crystal; space group; method; remark; result
Al1 C1 Mo1 Y1; C2/m, No. 12; DFT-r2SCAN; -; "cell volume (96 atoms) 1557 Å³; volume per atom 16.22 Å³"
O3 W1; Pbca, No. 61; PET-OMat-S (machine-learned potential); doubtful; cell volume (Z = 8) 459.1 Å³
Cd1 Hg4 Mg2 Se7; R3m, No. 160; PET-OMat-S+D3(BJ) (machine-learned potential); -; "cell volume (hexagonal axes, Z = 3) 1189 Å³; volume per atom 28.31 Å³"
Ba1 O9 Sr2 Ti3; P4/mmm, No. 123; DFT-PBEsol; -; "cell volume (Z = 1) 181.7 Å³; volume per atom 12.11 Å³"
cubic SrTiO3; Pm-3m; DFT-PBEsol; -; cell volume (Z = 1) 58.91 Å³
Ca1 F4 Mg1; P4/mmm, No. 123; DFT-PBE; -; "cell volume (6 atoms) 72.94 Å³; volume per atom 12.16 Å³"
Bi3AlO; Pm-3m; DFT-HSE06; -; "cell volume 118.2 Å³; number of formula units Z 1; volume per atom 23.65 Å³"
Pr3FeGeSi; Pnma; DFT-PBE; -; cell volume (Z = 4) 600.0 Å³
Al3GaGeAs2Se; Cm; DFT-PBEsol; -; "cell volume 371.7 Å³; number of formula units Z 2"
As1 In3 N2; P3m1, No. 156; PET-OMAD-S (machine-learned potential); -; cell volume (Z = 1) 114.7 Å³
Al1 Cu3 Li2; R-3m, No. 166; DFT-r2SCAN; -; "cell volume (hexagonal axes) 252.9 Å³; number of atoms in the cell 18"
U2 W1; I4/mmm, No. 139; rMS-RPBEl; -; cell volume (Z = 2) 110.4 Å³